Simulation summary

Crystal, Space group, Method, Remark, Result
Sc6Co3InGa2, Cmmm, DFT-PBEsol, -, volume of the conventional unit cell (24 atoms) 409.7 Å³
Na₄GeO₃, No. 9, DFT (r2SCAN), -, volume of the conventional unit cell (32 atoms) 481.9 Å³; volume per atom 15.06 Å³
HfZrW₄, No. 216, PET-OMat-S (machine-learned potential), -, unit cell volume 445.9 Å³; number of formula units Z 4
NiAs-type zirconium monotelluride, -, r2SCAN+D4, -, cell volume V 95.68 Å³; number of atoms in the cell 4
PrRhSn, P-62m, r2SCAN+rVV10, -, cell volume V (9 atoms) 200.5 Å³; volume per atom 22.28 Å³
Al6BP7, R3m, DFT-PBEsol, -, "cell volume V (hexagonal axes, 42 atoms) 808.0 Å³; volume per atom 19.24 Å³"
GaCuSO, No. 160, DFT-PBEsol, -, "unit cell volume (hexagonal axes, 12 atoms) 177.4 Å³"
W₂S₃Se, No. 156, GFN1-xTB (tight binding), doubtful: it relaxed to a cell whose proportions differ from the given one's by over 8%, volume of the conventional unit cell 104.6 Å³; number of formula units Z 1
RbCd₂Bi₂, No. 62, DFT (LDA), -, unit-cell volume (20 atoms) 623.6 Å³; volume per atom 31.18 Å³
SbRuFe₂O₆, No. 146, SevenNet-l3i5 (machine-learned potential), -, "unit cell volume (hexagonal axes, 30 atoms) 343.4 Å³"
rock-salt tin monosulfide, No. 225, r2SCAN+rVV10, -, unit cell volume (Z = 4) 193.0 Å³
Zr₃Hf₂TiGe₂Si, No. 38, DFT-PBEsol, -, volume of the unit cell (Z = 2) 335.1 Å³